Computed values

InGaAs2 (110) with a TiSi2 overlayer by DFT (r2SCAN) => interfacial energy 1.34 J/m²
RbGdSe2 in #166 by r2SCAN+rVV10 => Rb-site Vzz -5.17 ×10²¹ V/m², rubidium electric field gradient (EFG) asymmetry parameter 0.00, modulus of the rubidium nuclear quadrupole coupling e²Qq/h 16.7 MHz, highest-frequency Rb NQR line 8.35 MHz, Gd-site Vzz 3.22 ×10²¹ V/m², gadolinium electric field gradient (EFG) asymmetry parameter 0.01
HgAlGa3Sb4Te in #6 by DFT (PBEsol) => formation enthalpy -0.11 eV per atom
Y4GeBi2Se in P2/m by r2SCAN+rVV10 => formation enthalpy -1.36 eV per atom
ilmenite-type zinc metatitanate, H interstitial defect (H_i) by DD-RSH-CAM => (1+/0) CTL above the VBM 4.49 eV, (1+/0) CTL below the CBM 1.57 eV, (0/1-) CTL above the VBM 5.26 eV, (0/1-) CTL below the CBM 0.81 eV
ZrPt5Ga in P4/mmm by DFT (r2SCAN) => Zr-site Vzz -2.36 ×10²¹ V/m², zirconium electric field gradient (EFG) asymmetry parameter 0.00, modulus of the zirconium nuclear quadrupole coupling e²Qq/h 10.1 MHz, highest-frequency Zr NQR line 3.02 MHz, Ga-site Vzz 0.63 ×10²¹ V/m², gallium electric field gradient (EFG) asymmetry parameter 0.00
WNi3 in #223 by EAM (force field) => lowest ω_opt(Γ) (< 0 if imaginary) 63.76 1/cm
La4TiO4Se4 in #12 by DFT (r2SCAN) => dE_g/dP 1.5 meV/GPa, calculated volume deformation potential of the band gap aV -0.10 eV, calculated derivative of the smallest direct gap with respect to ln V -0.17 eV, bulk modulus (K) 68.2 GPa
Na2MnZr2Te6 in #12 by r2SCAN+rVV10 => effective electron mass at 5° to the a* axis 0.62 mₑ, electron effective mass along b 0.64 mₑ, electron effective mass along a direction 5° from [001] 2.4 mₑ
BaAl2S4 in I422 by MACE-MPA-0 (machine-learned potential) => mean atomic volume 26.0 Å3/atom
half-Heusler HfPtPb in F-43m, (110) surface, 4.5 Å film by DFT (r2SCAN) => surface EA 3.80 eV
hcp hafnium, Hf vacancy migration, path: the easiest that leads in all three directions by r2SCAN on a learned potential's paths => migration energy for three-dimensional diffusion 1.13 eV